Computed values

When 2H delafossite cuprous chromite is calculated with r2SCAN+U+rVV10, the magnetic moment is 0.0 μB/atom.

We ran DFT-PBEsol on monoclinic CaCoS<sub>2</sub>O<sub>8</sub> (C2/m) (uniaxial [100] strain of +1%, laterally clamped) and found that its magnetic moment is 0.2 μB/atom.

When monoclinic CeB<sub>4</sub>O<sub>6</sub>(OH)<sub>2</sub>Cl (Cc) is calculated with r2SCAN+U, the magnetic moment is 0.1 μB/atom.

When an orthorhombic intermetallic Fe<sub>4</sub>PdNi<sub>5</sub>(1 1 0) slab (Pmmm) (film thickness 6.1 Å) is calculated with DFT (r2SCAN), the magnetic moment is 1.6 μB/atom.

When trigonal lithium hafnium titanium oxide (Li<sub>2</sub>Hf<sub>2</sub>Ti<sub>2</sub>O<sub>9</sub>) (P-3c1) is calculated with DFT (r2SCAN), the magnetic moment is 0.0 μB/atom.

We ran r2SCAN+U on tetragonal copper chromium protactinium oxide (CuCr<sub>2</sub>PaO<sub>8</sub>) (I-4m2) and found that its magnetic moment is 0.0 μB/atom.

When rhombohedral francium barium cobalt fluoride (FrBa<sub>2</sub>Co<sub>2</sub>F<sub>9</sub>) (R3m) is calculated with r2SCAN+U, the magnetic moment is 0.0 μB/atom.

When orthorhombic intermetallic ZrAu (Cmcm) is calculated with optB86b-vdW, the magnetic moment is 0.0 μB/atom.